When Mg3NbFe8 (R3m, no. 160) is calculated with r2SCAN, the logarithmic volume derivative of the magnetic moment is 0.98 and the B is 108 GPa.
When RbPbSb (P6_3mc, no. 186) is calculated with r2SCAN+rVV10, the average Bader volume of Rb is 31.3 Å^3, the average Bader volume of Pb is 42.2 Å^3 and the average Bader volume of Sb is 45.6 Å^3.
When amorphous Al70Si20Sc10 oxide is calculated with HSE06 (remark: a learned potential made the glass), the calculated energy gap including band tails is 5.448 eV.
When Hf6NbIr5 (Cmmm) is calculated with r2SCAN, the mean atoms-in-molecules (AIM) charge on Hf is 1.61 e, the mean atoms-in-molecules (AIM) charge on Nb is -0.30 e and the mean atoms-in-molecules (AIM) charge on Ir is -1.87 e.
We ran HSE06 on titanite-type CaAlSiO4F and found that its calculated minimum vertical gap between the valence and conduction bands is 7.27 eV and its calculated electronic band gap Eg with SOC included is 7.27 eV.
We ran r2SCAN on ZnIn8Sn2 (C2/m) (remark: elastically unstable) and found that its C44 is -2.3 GPa, its C55 is 8.7 GPa, its C66 is 0.4 GPa, its C15 is -4.4 GPa, its C25 is 1.8 GPa and its C35 is 4.4 GPa.
When CaLa2Ru (P4/mmm, no. 123) is calculated with PBEsol, the lowest q = 0 optical phonon frequency ν_opt (minus sign if imaginary) is 44.18 cm-1.
We ran r2SCAN on Co2CrGa (Fm-3m) and found that its B0 is 217 GPa.